Computed values

Formula  Symmetry  Functional  CBM effective mass [mₑ]
tetragonal lithium barium hafnium fluoride LiBaHf<sub>2</sub>F<sub>11</sub>  No. 87  DFT-r2SCAN  10.00
AgMnBr3  C2/m, #12  r2SCAN+U+rVV10  0.35